## BaGe₅ [Imma, orthorhombic]
r2SCAN results
color coordinate L*: 80
CIE 1976 a* coordinate: 1
CIE b*: -3
CIELAB chroma: 4

## La₃Mg₂Al [P3̄m1, trigonal]
r2SCAN results
color coordinate L*: 82
CIE 1976 a* coordinate: -2
CIE b*: 0.00
CIELAB chroma: 2